Formula  Symmetry  Functional  Result
PdRhCa₂  P4/mmm, no. 123  DFT (r2SCAN)  hull distance 83 meV/atom; cohesive energy per atom 3.90 eV/atom; DOS at E_F 0.33 per eV per atom; Sommerfeld parameter γ from the bare DOS at E_F 3.12 mJ/(mol K²); mass per unit volume 5.89 g/cm3
GaTi₄N₂  Cmcm, no. 63  PBEsol+DMFT at 600 K with a fixed double counting  minimum of the magnetic-ion character at the VBM and at the CBM (DMFT, 0 if gapless or if the gap is set by a wide band) 0.00 %; electronic heat capacity coefficient by DMFT 9.87 mJ/(mol K²)